With r²SCAN, we obtain for BiGaO3 [R-3] a cell volume (hexagonal axes) of 464.7 Å³ and a number of formula units Z of 6.

With SevenNet-0 (machine-learned potential), we obtain for Al4AsO3 [I4/mmm] a unit cell volume of 204.4 Å³, a number of atoms in the cell of 16 and a volume per atom of 12.77 Å³.

With r²SCAN, we obtain for Ru3Co2Al5 [P2/m] a unit cell volume of 125.5 Å³ and a number of atoms in the cell of 10.

Calculations on Mg2ZnO3 [Immm] with r2SCAN+rVV10 yield a unit cell volume of 112.4 Å³, a number of atoms in the cell of 12 and a volume per atom of 9.370 Å³.

Calculations on HgMnSeTe [P-4m2] with r²SCAN (remark: not the ground state) yield a unit-cell volume (Z = 2) of 243.6 Å³.

With r2SCAN+rVV10, we obtain for Ge3SSe5 [P3m1] a cell volume V (9 atoms) of 201.9 Å³ and a volume per atom of 22.43 Å³.

Calculations on Pb3GeSi10 [R3m] with MACE-MPA-0 (machine-learned potential) yield a unit cell volume (hexagonal axes) of 1031 Å³, a number of formula units Z of 3 and a volume per atom of 24.55 Å³.

With GGA-PBE, we obtain for Hf2InS3 [P-3m1] a cell volume V (Z = 1) of 132.8 Å³.

Calculations on CaSbO2I [Cmcm] with r2SCANh yield a conventional cell volume (Z = 4) of 409.8 Å³.

Calculations on V2Au [P-1] with SevenNet-l3i5 (machine-learned potential) yield a conventional cell volume (6 atoms) of 89.21 Å³ and a volume per atom of 14.87 Å³.

With optPBE-vdW, we obtain for MgMoO4 [Cmcm] a conventional cell volume (24 atoms) of 322.7 Å³.

With r²SCAN, we obtain for YScIr [P-62m] a volume of the conventional unit cell of 195.9 Å³ and a number of atoms in the cell of 9.

With r²SCAN, we obtain for LiHgSBr [P3m1] (remark: doubtful: two programs disagree under PBEsol) a unit-cell volume of 104.2 Å³ and a number of atoms in the cell of 4.

With GGA-PBEsol, we obtain for RbZnP [P4/nmm] a conventional cell volume of 140.9 Å³ and a number of formula units Z of 2.

Calculations on NaLi2YAs2 [P-3m1] with LDA yield a cell volume V of 107.3 Å³ and a number of formula units Z of 1.

Calculations on ThMoTe2O9 [C2/c] with r²SCAN yield a volume of the conventional unit cell of 1561 Å³, a number of formula units Z of 8 and a volume per atom of 15.01 Å³.